Simulation summary

Task: estimate the r2SCAN+rVV10 with HSE06 band edges result for a tetragonal ThOTe (001)/tetragonal ZnF2 (100) stack.
Answer: band offset VBM(ThOTe) − VBM(ZnF2) 4.47 eV and band offset CBM(ThOTe) − CBM(ZnF2) -1.15 eV

Task: estimate the r2SCAN+rVV10 with HSE06 band edges result for a monoclinic SrBi2O4 (100)/orthorhombic ScAlN2 (110) [wurtzite (10-10)] stack.
Answer: band offset VBM(SrBi2O4) − VBM(ScAlN2) -0.98 eV and band offset CBM(SrBi2O4) − CBM(ScAlN2) -1.65 eV